First-principles data

* (1 1 0) Cd₁₄GeTe₁₆ surface (space group I-42m, #121): r2SCAN+rVV10 surface energy 0.39 J m-2